Simulation summary

[HSE06] FeAuNi [I4mm]: average volume per atom = 14 Å³/atom
[r2SCAN] ordered KLiSe0.5Te0.5 [P4mm], +2.4% strain along [110], no Poisson relaxation: strain energy = 2.242 meV/atom, σ (uniaxial, tension positive) = 1.062 GPa
[r2SCAN] CoFe6Si [R3m]: density = 7.72 g/cm^3, signed distance to the hull of all other phases (positive above) = 14 meV/atom, E_coh = 4.84 eV/atom, DOS(EF) = 0.56 per eV per atom
[r²SCAN+rVV10 with HSE06 band edges] AgIn2PSe2 [I-4m2], Ag vacancy: (0/-) level relative to the valence band maximum = 0.06 eV, (0/-) level's depth below the conduction band minimum = 0.80 eV
[r²SCAN+U] F6InMnV [C2]: high-frequency edge of the phonon DOS = 561 cm⁻¹, highest LO phonon frequency at Γ = 561 cm⁻¹, arithmetic mean of the phonon frequencies = 238 cm⁻¹, Debye temp. (from avg. phonon frequency) = 457 K, width of the largest phonon bandgap = 35 cm⁻¹, phonon zero-point energy EZP = 44.3 meV/atom
[r²SCAN+rVV10 and r²SCAN] CuAu-ordered copper aluminium diselenide: Fröhlich α (electrons) = 0.390, electron polaron stabilization energy = 15 meV, effective mass of the electron polaron = 0.23 m0, hole Fröhlich coupling constant = 0.714, stabilisation energy of the hole polaron = 27 meV, polaronic hole mass = 0.72 m0
[r2SCAN] IrLa2Ni [Amm2]: B0 = 75 GPa
[r2SCAN] As6Ga7Sb [Cm], neutral vacancy on the Ga sublattice (site 2 of 7), supercell size: 42 atoms (remark: doubtful): total spin magnetic moment of the cell = 0.250 μ_B, maximum local spin moment = 0.039 μ_B
[PBEsol] AsAuSr [P-6m2], ε_biax = +2.4% in the (0001) plane, all other strains zero: DOS near EF (about ±0.2 eV) = 0.062 states/eV per atom, strain energy = 17.08 meV/atom, avg. in-plane stress (+ = tension) = 4.528 GPa
[r2SCAN] BaGe2In6 [P4/mmm]: average imaginary part of the interband relative permittivity (800–2500 nm) = 67
[a photovoltaic cell's simulation (drift-diffusion, with HSE06's gap and AMSET on r²SCAN's bands)] gallium monosulfide (GaS) [R-3m]: monochromatic cell efficiency η at 450 nm = 44.2 %, fill factor under 450 nm laser illumination = 73 %, short-circuit responsivity under a 450 nm laser = 335 mA/W, open-circuit photovoltage under laser excitation at 450 nm = 1.81 V
[LDA] magnesium thioindate (MgIn2S4) [P63mc], -0.5% uniaxial strain parallel to [1-100]: calculated smallest direct gap = 0.505 eV
[SevenNet-0 (machine-learned potential)] CNO2Ti4 [P4/mmm], (1,1) superlattice: average volume per atom = 10 Å³/atom
[r2SCAN] LiNaPdSe2 [Cmc21]: energy above the convex hull = 29 meV/atom, E_coh = 3.32 eV/atom, density = 4.80 g/cm^3
[r2SCAN] Al10PrRu2 [Cmcm]: worst-axis resistivity scaling figure of merit ρ0 × λ = 46.8 ×10⁻¹⁶ Ω m²
[r2SCAN] HfMoO10W2 [Cm]: average volume per atom = 14 Å³/atom
[r²SCAN+rVV10] PSbV [Immm]: density = 5.99 g/cm^3, signed distance to the hull of all other phases (positive above) = 79 meV/atom, E_coh = 4.30 eV/atom, DOS(EF) = 0.37 per eV per atom
[r²SCAN+rVV10] As4LaPaSr2 [P2/m]: avg. Bader vol. (Sr) = 20.0 Å^3, avg. Bader vol. (La) = 22.5 Å^3, avg. Bader vol. (Pa) = 22.0 Å^3, avg. Bader vol. (As) = 36.6 Å^3
[r2SCAN] GaRh2Y2 [C2/c]: enthalpy of formation = -0.9 eV/atom
[r2SCAN] (101)-oriented NiO4Zn2 surface [Imma], top layer Zn, then Zn and 4 O: workfunction = 3.0 eV
[HSE06] GaO6Tb3 [Cmc21] (remark: 4f levels left out): calculated smallest valence-to-conduction band separation at the same k-point = 5.48 eV, calculated Eg^SOC = 5.32 eV
[EAM (force field)] Ni3Co4Pt3 [P3m1] (remark: without LO-TO splitting): highest Γ-point phonon frequency = 306 cm⁻¹
[r²SCAN+rVV10 with HSE06 band edges] ordered W0.5Mo0.5TeSe [P-6m2], vanadium on the W site: (0/-) level relative to the valence band maximum = 0.07 eV, (0/-) level's depth below the conduction band minimum = 0.98 eV
[SevenNet-0 (machine-learned potential)] hafnium dioxide (HfO2) [Pbcn], +1.5% strain along [001], no Poisson relaxation: strain energy = 2.548 meV/atom, σ (uniaxial, tension positive) = 4.359 GPa